Simulation summary

Formula; Symmetry; System; Method; Remark; Result
C8H8N4S; P-1; -; r²SCAN+rVV10; -; "avg. Bader charge (C) 0.19 e; avg. Bader charge (H) 0.22 e; avg. Bader charge (N) -0.81 e; avg. Bader charge (S) -0.01 e"
Pt2AuAl4; C2/m; -; DFT (r2SCAN); -; "σ_abs/V for a small spherical nanoparticle in water at λ = 400–700 nm 21 μm²/μm³; σ_abs/V for a small spherical nanoparticle in water at λ = 700–1350 nm 5.3 μm²/μm³"
ZrAu2; I4/mmm; -; LDA (VWN); -; calculated VBM–CBM gap 0.00 eV
KLaGeS4; P2_1; -; r²SCAN+rVV10 and r²SCAN; signs depend on the cell's orientation; "piezoelectric constant d34 -4.9 pC/N; piezoelectric constant d36 3.1 pC/N"
monolayer phosphorene on ZrSiSe; -; -; r²SCAN+rVV10; -; "ideal work of separation (unrelaxed) 0.304 J m⁻²; interlayer distance 3.407 Å; contact work function 4.896 eV; shift of the vacuum level caused by the 2D overlayer -0.006 eV"
Mg3TiRh4; P4/mmm; -; DFT (r2SCAN); -; mean atomic volume 14.6 Å3/atom
Rb2KNaCl4; Imma; -; r²SCAN+rVV10; -; "density of states effective mass for electrons 0.44 m_e; effective density of states at the conduction band edge at 300 K 7.2e+18 cm^-3; energy offset of the second conduction band from the first 0.96 eV; hole mass 4.0 m_e; density of states effective mass of holes 7.1 m_e; hole effective density of states (Nv) at 300 K 4.7e+20 cm^-3"
ordered InTe0.5S0.5; P3m1; -; hybrid DFT (HSE06); -; "calculated minimum direct band gap 2.03 eV; calculated fundamental gap including spin–orbit effects 1.13 eV"
Mg5Pd6P; Cmmm; -; DFT (r2SCAN); -; incompressibility 109 GPa
Au3Ag3Al2 (10-10) surface; P-62m; 6.3 Å film; DFT (LDA); doubtful: it includes the strain energy of another functional's geometry; surface energy σ 1.58 J m⁻²
Sc2Zn3Ga3; Pmmm; -; DFT (r2SCAN); -; "number of electrons in occupied 4p states per Ga atom 2.6; occupied Ga 4p band center relative to the Fermi level -3.03 eV"
InAl3As4; P-43m; -; r²SCAN shifted to the HSE06 gap; -; "direct absorption coefficient at 589 nm 0.00 per μm; ideal solar cell efficiency for a 0.5 μm thick absorber with direct absorption only 18.0 %"
non-crystalline Ge0.11As0.3Te0.59; -; -; r²SCAN+rVV10; "a learned potential made the glass; its conductivities tend to be high"; "Cahill-Pohl minimum thermal conductivity at 300 K 0.24 W/(m K); high-temperature amorphous limit of thermal conductivity (Cahill–Pohl) 0.24 W/(m K); longitudinal acoustic (LA) sound velocity v_LA 2.18 km/s; S-wave velocity 1.17 km/s"
MgAu2Al; P4/mmm; -; DFT (r2SCAN); -; "σ_abs/V for a small spherical nanoparticle in water at λ = 400–700 nm 7.9 μm²/μm³; σ_abs/V for a small spherical nanoparticle in water at λ = 700–1350 nm 2.3 μm²/μm³"
BaCaSi; F-43m; -; r²SCAN+rVV10; -; total magnetic moment per atom 0.00 μB/atom
RbAgC2; P4/mmm; -; DFT (r2SCAN); -; mean atomic volume 26.8 Å3/atom